With derived from HSE06, and from the study of self-trapping (r²SCAN, with the carrier's self-interaction removed), with any spin-orbit correction, we obtain for ZnCN2 [I-42d] a calculated conduction band minimum relative to the small hole polaron level, with any spin-orbit correction to E_g of 4.08 eV. Calculations on (NH4)4KMgZn6In2F21 [C2] with derived from HSE06, and from the study of self-trapping (r²SCAN, with the carrier's self-interaction removed), with any spin-orbit correction yield a calculated conduction band minimum relative to the small hole polaron level, with any spin-orbit correction to E_g of 1.63 eV. Calculations on Na2Si25C24H15I [P1] with derived from HSE06, and from the study of self-trapping (r²SCAN+rVV10, with the carrier's self-interaction removed), with any spin-orbit correction yield a calculated conduction band minimum relative to the small hole polaron level, with any spin-orbit correction to E_g of 1.80 eV.